Calculated properties

| Formula | Space group | System | Theory | Remark | Result |
|---|---|---|---|---|---|
| Y₃Te₄ | Pbam, #55 | - | r2SCAN+rVV10 | - | mean Bader atomic volume of yttrium 16.8 Å³; mean Bader atomic volume of tellurium 46.0 Å³ |
| Bi₂Ca₃Te₆ | R3̄m, #166 | - | r2SCAN+rVV10 | - | formation energy per atom -1.16 eV/atom |
| MoP₂ (molybdenum diphosphide) | Cmc2₁, #36 | free holes | r2SCAN + SOC | The undoped crystal's own electrons and holes change the coefficient by 10 μV/K or more up to 10²¹ per cm³ at 300 K, up to 10²¹ at 600 K and up to 10²¹ at 900 K, and the second set's often at heavier doping and lower temperature too. Those values, of which some even have their sign reversed, hang on the overlap, and on giving electrons and holes the same relaxation time. r2SCAN can close a real gap. HSE06 gives these bands no gap | peak thermoelectric power factor per relaxation time at room temperature 0.015 ×10¹⁰ W/(m K² s); peak thermoelectric power factor per relaxation time at 600 K 0.018 ×10¹⁰ W/(m K² s); peak thermoelectric power factor per relaxation time at 900 K 0.012 ×10¹⁰ W/(m K² s) |
| BiZnO2I | P21/m | - | r2SCAN+rVV10 | - | computed Eg^dir (with SOC) 2.36 eV |
| BaInBF₆ | P1, #1 | conduction electrons | r2SCAN + SOC | - | maximum PF/τ at 600 K with a Seebeck coefficient of at least 100 μV/K in magnitude 11 ×10¹⁰ W/(m K² s) |
| PON (phosphorus oxynitride) | Pca2₁, #29 | - | GW (G₀W₀@r2SCAN) | - | computed bandgap energy 7.36 eV |
| Ta6Ge2P | P-62m | - | PET-OMat-S (machine-learned potential) | - | formation energy per atom -0.45 eV/atom |
| PdMnRbCl₆ | Cm, #8 | - | r2SCAN+U+rVV10 shifted to the HSE06 gap | - | E_onset (direct absorption, α = 10/μm) 1.37 eV; maximum theoretical PV efficiency for a 0.5-micrometer-thick absorber (direct absorption only) 33.6 % |